r²SCAN+rVV10 predicts that Sc₅GeAs₂ [Pnma, No. 62] (no spin) has a formation energy of -1.13 eV per atom.
r²SCAN+rVV10 gives TlCuUTe₄ (thallium copper uranium telluride) [P2₁/m, No. 11] a mean Bader charge (Tl) of 0.52 e, a mean Bader charge (Cu) of 0.15 e, a mean Bader charge (U) of 1.71 e and a mean Bader charge (Te) of -0.59 e.
r2SCAN meta-GGA gives Gd₃Mg₃CuAl₂ intermetallic [P-62m, No. 189] a volume of 23.4 Å³ per atom.
r2SCAN meta-GGA predicts that AuAl intermetallic [P2₁/m, No. 11] (at 300 K) has a cubic forces at classical thermal displacements percent of harmonic of 23, a four phonon percent of heat carrying phonons scattering of 16 and a tunnelling percent of conductivity of 5.
r²SCAN+U gives Ac₃Cu₂CmO₈ [P4mm, No. 99] a volume of 15.1 Å³ per atom.
r²SCAN+rVV10 predicts that C₂₀H₃₀F₆FeP [C2/m, No. 12] has a volume of 8.6 Å³ per atom.
rVV10 predicts that UPSe [P4/nmm, No. 129] has a formation energy of -1.04 eV per atom.
DFT (PBEsol) predicts that RbZn₂BO₃Cl₂ [R32, No. 155] (at 1.5 GPa) has a static dielectric constant of 5.0.
r2SCAN meta-GGA predicts that a (0 3 1) slab of CuGeAsTe [Pmn2₁, No. 31] has a surface energy of 0.49 J/m².
r2SCAN meta-GGA gives the 121Sb Mössbauer resonance in Ca₂RuSbO₆ [P2₁/c, No. 14] an isomer shift against InSb (Sb) of 7.06 mm/s, a quadrupole coupling (Sb) of 1.70 mm/s, a field gradient Vzz (Sb) of -3.88 ×10²¹ V/m² and a field gradient's asymmetry (Sb) of 0.74.
r²SCAN+rVV10 with HSE06 band edges gives AlInN₂(100) (Pmc2₁) [wurtzite (11-20)]/P(010) (Cmce) a valence offset (film less substrate) of -1.29 eV and a conduction offset (film less substrate) of 0.83 eV.
r²SCAN+rVV10 with HSE06 band edges predicts that I41/amd ZrSiO4(100) on I-42d ZnSnAs2(101) has a valence offset (film less substrate) of -4.23 eV and a conduction offset (film less substrate) of 1.61 eV.